Simulation summary

compound	space group	case	method	remark	result
monoclinic SrCaS6	#5	-	r2SCAN meta-GGA	-	unsigned quadrupole coupling constant (QCC) of Ca 2.34 MHz; highest Ca NQR frequency 0.494 MHz
monoclinic AgAu2Zn6	#12	-	r2SCAN meta-GGA	-	ω_p 7.54 eV; root-mean-square Fermi velocity 11.0 ×10⁵ m/s; resistivity–mean free path product (ρλ) 10.1 ×10⁻¹⁶ Ω m²; ω_p,min 6.65 eV; maximum plasma frequency 8.10 eV; ρλ product along the best axis 9.28 ×10⁻¹⁶ Ω m²
monoclinic Rb2NaUTe4	#10	-	r²SCAN+rVV10	-	spacing between the uppermost valence band and the next one of like spin 0.07 eV
tetragonal NaAgRhF6	#102	-	HSE06 hybrid DFT	-	theoretical lowest direct bandgap 0.84 eV
cubic NiBiSe	#198	neutral Bi-on-Ni antisite defect, 24-site supercell, all Δμ = 0 relative to the elemental phases	DFT (PBEsol)	-	E_f 2.33 eV
B-type dysprosium disilicate	-	-	HSE06 hybrid DFT	4f levels left out	theoretical lowest direct bandgap 6.61 eV
monoclinic MgZn2Te3	#9	-	G0W0 with the Wannier-Mott model (from r²SCAN)	with the binding by the Wannier-Mott model	theoretical optical bandgap at the G0W0/BSE level 2.97 eV; lowest direct excitonic transition energy from G₀W₀ and the Bethe–Salpeter equation 2.97 eV
monoclinic GeSi2As3	#12	-	r²SCAN+rVV10 and r²SCAN	-	Fröhlich polaron constant α of conduction electrons 0.081; polaronic binding energy of a conduction electron 2.5 meV; m*_pol (electron) 0.40 m0; hole Fröhlich coupling constant 0.138; hole polaron stabilization energy 4.5 meV; m_pol (holes) 0.49 m0
beta-lanthanum scandium borate	-	-	r2SCAN meta-GGA	-	√⟨u_c²⟩ of La at 298 K 0.092 Å; rms vibrational amplitude of lanthanum in a direction perpendicular to c at 298 K 0.096 Å; √⟨u_c²⟩ of Sc at 298 K 0.081 Å; rms vibrational amplitude of scandium in a direction perpendicular to c at 298 K 0.069 Å; √⟨u_c²⟩ of B at 298 K 0.090 Å; rms vibrational amplitude of boron in a direction perpendicular to c at 298 K 0.074 Å
tetragonal Pt2NiGa	#123	+2.25% shear deformation between [001] and [100]	SCAN+rVV10	-	DOS near E_F (about ±0.2 eV) 0.401 states/eV per atom; Fermi-surface average of v_F 3.660 10⁵ m/s; near-E_F spin polarization -49.26 %; largest on-site spin moment 0.763 μB
tetragonal SnSi2	#141	-1.5% (001) biaxial strain	r2SCAN meta-GGA	-	lattice parameter a 4.039 Å; unit-cell edge length c 17.75 Å; density ρ 4.011 g/cc; mean NN distance 2.448 Å; shortest bond length from Si to its first coordination sphere 2.390 Å; distance from silicon to the furthest atom in its first coordination sphere 2.564 Å
monoclinic Li3Mn2US6	#12	-	HSE06 hybrid DFT	-	theoretical bandgap energy 2.05 eV
rhombohedral CdHg3MgTe5	#160	-	r2SCAN meta-GGA	-	density ρ 6.506 g/cc; mean NN distance 2.830 Å; lattice parameter a 4.638 Å; unit-cell edge length c 56.58 Å; ⟨d⟩ from the Mg site to its 4 NNs 2.808 Å
monoclinic ZnSnPSb	#9	(010)-oriented surface, t_film = 12.7 Å	r2SCAN meta-GGA	-	VBM depth below vacuum 4.94 eV
Al4PAs3	Pmm2	-4.5% uniaxial strain along [001]	DFT (PBEsol)	-	lowest optical-branch frequency at the BZ center (negative for an imaginary mode) 86.94 1/cm; lattice thermal conductivity at room temperature, averaged over x, y and z 41.58 W/m·K; directionally averaged lattice thermal conductivity at room temperature without isotope scattering 41.58 W/m·K
monoclinic Sr5Ca3Si4	#6	electrons in the conduction band	r²SCAN + spin-orbit coupling	The undoped crystal's own electrons and holes change the coefficient by 10 μV/K or more up to 10¹⁹ per cm³ at 900 K, and the second set's often at heavier doping and lower temperature too. Those values hang on the gap, and on giving electrons and holes the same relaxation time. r2SCAN usually makes a gap too narrow. HSE06 gives these bands a gap of 0.84 eV	peak τ-scaled power factor σS²/τ at room temperature 5.2 ×10¹⁰ W/(m K² s)
RaAu2F8	I-4	-	r2SCAN meta-GGA	-	energy above the convex hull 0.0 meV/atom; atomization energy per atom 3.48 eV atom⁻¹; density ρ 6.84 g/cc; ΔE_f with SOC -2.109 eV atom⁻¹
Ca6PtZn5	Cmmm	-	r2SCAN meta-GGA	-	theoretical bandgap energy 0.00 eV
NbAs	I41md	-	r2SCAN meta-GGA	-	reflectance at 450 nm 46 %; reflectance at 550 nm 47 %; reflectance at 633 nm 51 %; reflectance at 650 nm 51 %
orthorhombic BaMnF4 (barium manganese fluoride)	#36	-	r²SCAN+D3, Reuss's bound, as under hydrostatic pressure	-	K_0 54 GPa
tetragonal RbCaBr2F	#123	-	r²SCAN+rVV10 shifted to the HSE06 gap	-	optical absorption edge at 1 μm⁻¹ (direct transitions only) 6.13 eV; theoretical energy difference ΔE (absorption onset minus band gap) 0.28 eV; optical absorption edge at 10 μm⁻¹ (direct transitions only) 6.60 eV; optical absorption coefficient for vertical transitions at a wavelength of 589 nm 0.00 per μm; η_max of an ideal 0.5 μm thick solar cell (direct transitions only) 0.0 %
Na2MgSi5O12 clinopyroxene	-	Li-on-Mg substitution, at the allowed chemical potentials that minimize its formation energy	r²SCAN with HSE06 band edges	-	E_f(q = 0, E_F = E_VBM) 1.36 eV; E_f(q = -1, E_F = E_VBM) 3.56 eV
Nb2VW2Mo4	C2/m	-	r2SCAN meta-GGA	-	elastic tensor component C44 89.4 GPa; elastic tensor component C55 137 GPa; elastic tensor component C66 73.6 GPa; elastic tensor component C15 -0.1 GPa; elastic tensor component C25 0.4 GPa; elastic tensor component C35 0.2 GPa
tetragonal CdGa2SnAs4	#121	-	r²SCAN+rVV10	-	energy above the convex hull 24 meV/atom; atomization energy per atom 3.17 eV atom⁻¹; density ρ 5.54 g/cc; ΔE_f with SOC -0.286 eV atom⁻¹
orthorhombic Cs2AgTaTe4	#70	-	r²SCAN+rVV10	-	volume 40.3 Å³ per atom
SrMg5Se6	C2/m	-	HSE06 hybrid DFT	-	hole effective mass (harmonic mean over directions) 0.387 m0
tetragonal MgIn2Te4 (magnesium indium telluride)	#111	-	r²SCAN+rVV10	-	Pugh's ratio B/G 2.03; speed of sound (longitudinal) 3.11 km/s; v_t 1.69 km/s; average acoustic velocity 1.89 km/s; Debye temperature T_D 172 K; minimum lattice thermal conductivity 0.34 W/m·K
orthorhombic BaMnSnSb	#63	-	MACE-MPA-0 (machine-learned potential)	-	K_0 39 GPa
KMg2Cd2As3	R-3m	-	HSE06 hybrid DFT	-	lattice parameter a 4.455 Å; unit-cell edge length c 36.17 Å; density ρ 4.305 g/cc; mean NN distance 2.739 Å; smallest interatomic separation 2.596 Å
rhombohedral Cu4SbP10	#160	-	r2SCAN meta-GGA	-	electron occupation of the 3p subshell per phosphorus atom 3.6; occupied P 3p band centre relative to E_F -5.01 eV
AlW3O8	P-1	-	r²SCAN+U	-	K_0 224 GPa
AsPO4	Pnma	-	r²SCAN and r²SCAN+rVV10	-	high-frequency relative permittivity 3.24; vibrational part of the static dielectric constant 5.23; real part of the refractive index 1.80; double refraction 0.113; R (below E_g) 0.081; high-frequency polarizability α_∞ 7.58 Å³ per formula unit